Calculated properties

| Crystal | Space group | Case | Theory | Remark | Result |
|---|---|---|---|---|---|
| FeIr₂ | Cm | - | r2SCAN meta-GGA | metallic, and in good metals electrons carry most of the heat | bulk over shear modulus 2.00; longitudinal sound speed 5.20 km/s; transverse sound speed 2.85 km/s; mean sound speed 3.17 km/s; Debye temperature 396 K; minimum lattice thermal conductivity 1.1 W/(m K) |
| RbIn₂TlSe₄ | P6̄m2 | biaxially strained by +2% in the (101̄0) plane | DFT (PBEsol) | - | volume 27.8 Å³/atom |